First-principles data

KCsSiOSe2 (space group P-1)
functional: r²SCAN+rVV10
electron DOS effective mass: 0.38 m0
conduction band effective density of states Nc at 300 K: 5.9e+18 per cm³
energy distance from the lowest conduction band to the next: 0.45 eV
effective mass (holes): 1.5 m0
density of states effective mass of holes: 2.8 m0
valence band effective density of states Nv at 300 K: 1.2e+20 per cm³

K2SbCl3F2 (space group P212121)
functional: r2SCAN
electron DOS effective mass: 5.0 m0
conduction band effective density of states Nc at 300 K: 2.8e+20 per cm³
energy distance from the lowest conduction band to the next: 0.00 eV
effective mass (holes): 3.4 m0
density of states effective mass of holes: 5.4 m0
valence band effective density of states Nv at 300 K: 3.2e+20 per cm³

NaAtBr2 (space group R-3m)
functional: r²SCAN+rVV10
electron DOS effective mass: 0.63 m0
conduction band effective density of states Nc at 300 K: 1.3e+19 per cm³
energy distance from the lowest conduction band to the next: 3.05 eV
effective mass (holes): 1.8 m0
density of states effective mass of holes: 3.1 m0
valence band effective density of states Nv at 300 K: 1.4e+20 per cm³

NbAu3Te4 (space group P-43m)
functional: r²SCAN+rVV10
electron DOS effective mass: 5.4 m0
conduction band effective density of states Nc at 300 K: 3.2e+20 per cm³
energy distance from the lowest conduction band to the next: 0.11 eV
effective mass (holes): 0.46 m0
density of states effective mass of holes: 0.91 m0
valence band effective density of states Nv at 300 K: 2.2e+19 per cm³

Cu2GdO4 (space group I41/a)
functional: r2SCAN
electron DOS effective mass: 1.6 m0
conduction band effective density of states Nc at 300 K: 5.2e+19 per cm³
CB1–CB2 separation within the CBM spin channel: 0.47 eV
effective mass (holes): 6.1 m0
density of states effective mass of holes: 8.3 m0
valence band effective density of states Nv at 300 K: 6e+20 per cm³

Rb5SiAs3 (space group Pnma)
functional: r²SCAN+rVV10
electron DOS effective mass: 1.5 m0
conduction band effective density of states Nc at 300 K: 4.4e+19 per cm³
energy distance from the lowest conduction band to the next: 0.00 eV
effective mass (holes): 2.6 m0
density of states effective mass of holes: 3.6 m0
valence band effective density of states Nv at 300 K: 1.7e+20 per cm³

BeZnSi2N4 (space group I-4)
functional: r2SCAN
electron DOS effective mass: 0.46 m0
conduction band effective density of states Nc at 300 K: 7.9e+18 per cm³
energy distance from the lowest conduction band to the next: 0.96 eV
effective mass (holes): 2.2 m0
density of states effective mass of holes: 5.3 m0
valence band effective density of states Nv at 300 K: 3e+20 per cm³

Cr4Bi3LaO12 (space group Pm)
functional: r²SCAN+U
electron DOS effective mass: 1.9 m0
conduction band effective density of states Nc at 300 K: 6.7e+19 per cm³
CB1–CB2 separation within the CBM spin channel: 0.00 eV
effective mass (holes): 1.9 m0
density of states effective mass of holes: 2.4 m0
valence band effective density of states Nv at 300 K: 9.3e+19 per cm³